Computed values

Compound & Symmetry & Method & Result \\
\hline
ordered Na$_{0.75}$Li$_{0.25}$PoSeS & C222 & PET-MAD-S 1.6 (machine-learned potential) & transverse speed of sound in a polycrystal 1.990 km/s; elastic Debye temperature 225.9 K \\
La2Te4SeS & Amm2 & r2SCAN+rVV10 & bulk modulus 48 GPa \\
V$_6$CrAl$_2$ & P$\bar{3}$m1 & r2SCAN & mean Bader charge (V) 0.15 e; mean Bader charge (Cr) -0.55 e; mean Bader charge (Al) -0.19 e \\
BaNiO3 & Pm-3m & PBEsol+DMFT & largest lasting moment of a d shell in the paramagnet 0.143 μB; largest instantaneous moment of a d shell 1.250 μB; mass enhancement of the quasiparticles 1.201 \\